Computed values

- Tl2PdBr6 in No. 225: SevenNet-l3i5 (machine-learned potential) unit-cell volume (36 atoms) 1133 Å³, volume per atom 31.48 Å³
- Mg4Cd2S2Te3Se in No. 8: hybrid DFT (HSE06) cell volume V 699.6 Å³, number of atoms in the cell 24
- Ta2VRh in P4/mmm: rVV10 volume of the conventional unit cell (Z = 1) 65.06 Å³
- PdSr2O3 in No. 71: DFT (r2SCAN) unit cell volume (12 atoms) 181.8 Å³